Task: estimate the r2SCAN result for half-Heusler GdNiBi.
Answer: average gadolinium spin moment with its induced spin polarisation included 7 μ_B

Q: What does r2SCAN+rVV10 give for PbOsF₇ (space group P1̄, No. 2)?
A: The average osmium spin moment with its induced spin polarisation included is 3 μ_B.

Task: estimate the r2SCAN+U result for AgNiCrF₆ (space group P3̄1c, No. 163).
Answer: average nickel spin moment with its induced spin polarisation included 2 μ_B and average chromium spin moment with its induced spin polarisation included 3 μ_B

Q: What does r2SCAN+U give for CaCrP2O7 (space group P-1)?
A: The average chromium spin moment with its induced spin polarisation included is 4 μ_B.

Q: What does r2SCAN give for Sr2CoGe2 (space group C2/m)?
A: The average cobalt spin moment with its induced spin polarisation included is 1.53 μ_B.

Q: What does r2SCAN+rVV10 give for Bi₄MnSe₇ (space group C2/m, No. 12)?
A: The average manganese spin moment with its induced spin polarisation included is 5 μ_B.

Task: estimate the r2SCAN result for TlBa2PrCu2O7 (space group P4/mmm).
Answer: average copper spin moment with its induced spin polarisation included 0.61 μ_B

Q: What does r2SCAN give for NbVMoFe (space group F4̄3m, No. 216)?
A: The average vanadium spin moment with its induced spin polarisation included is 0.81 μ_B and the average iron spin moment with its induced spin polarisation included is 1.63 μ_B.

Task: estimate the r2SCAN+U result for CaNiCoF₆ (space group P4₂nm, No. 102).
Answer: average nickel spin moment with its induced spin polarisation included 2 μ_B and average cobalt spin moment with its induced spin polarisation included 3 μ_B

Task: estimate the r2SCAN result for Ba₃CoSn₂O₉ (space group P3̄m1, No. 164).
Answer: average cobalt spin moment with its induced spin polarisation included 4.89 μ_B

Task: estimate the r2SCAN result for BaNiTiS3 (space group Cmcm).
Answer: average nickel spin moment with its induced spin polarisation included 0.13 μ_B and average titanium spin moment with its induced spin polarisation included 0.23 μ_B

Q: What does r2SCAN give for La8FeIn2 (space group C2/m) (remark: With all its spins parallel, the crystal lies 6.3 meV per spin above this order in r2SCAN, which is far less than in the model. So its spins don't follow the model, and none of these values can be relied on)?
A: The average iron spin moment with its induced spin polarisation included is 1.07 μ_B.